Simulation summary

Tl4CdO3 [P3m1] was studied in r²SCAN, where its density equals 8.97 g/cm3 and its energy relative to competing phases equals 94 meV/atom.
Ca2ZnP2 [I4/mmm] was studied in PET-OMat-S (machine-learned potential), where its lowest Γ-point phonon frequency excluding acoustic modes (imaginary reported as negative) equals 65.70 cm⁻¹.
Hg3(SCN)2 [C2/m] was studied in r2SCAN+D4, where its formation energy per atom equals 0.23 eV atom⁻¹.
potassium lanthanum fluoride (KLaF4) [P4/mmm] (temperature: 300) was studied in Boltzmann equation in r2SCAN, where its mean phonon thermal conductivity at 300 K calculated with the r2SCAN functional equals 4.9 W/mK.
silver orthovanadate (Ag3VO4) [P1] was studied in r²SCAN, where its density equals 6.03 g/cm3, its energy relative to competing phases equals 50 meV/atom and its cohesive energy E_c equals 4.29 eV atom⁻¹.
Within r²SCAN, D022 titanium trialuminide [I4/mmm] is found to have a bulk resistivity at room temperature of 9.5 μΩ cm. Experimentally, TiAl3 (I4/mmm) has a resistivity of 20 μΩ cm (film, approximate value).
Within r2SCAN+rVV10, KAsF6 [R-3] is found to have a frequency of the lowest Γ-point optical mode of 60 cm⁻¹ and a frequency of the highest optical mode at the Γ point (LO–TO splitting included) of 744 cm⁻¹.
Within GGA-PBEsol, ordered In0.25Ga0.75Sb [P-43m] is found to have a density of 5.602 g/cm3, a mean distance to the closest neighbouring atom of 2.679 angstrom, a lattice parameter a of 6.218 angstrom, an average distance from Ga to its 4 nearest neighbors of 2.664 angstrom and an average distance from In to its 4 nearest neighbors of 2.781 angstrom.